Calculated properties

| Crystal | Symmetry | Functional | Fröhlich polaron coupling constant for holes | Hole polaron binding energy [meV] | Polaron-renormalized hole effective mass [m_0] | Average ħω_LO [meV] |
|---|---|---|---|---|---|---|
| IO2F | P2_12_12_1 | r²SCAN+rVV10 and r²SCAN | 4.11 | 233 | 6.7 | 54 |
| epsilon-Lu2S3 | - | r2SCAN meta-GGA | 1.74 | 68 | 1.1 | 38 |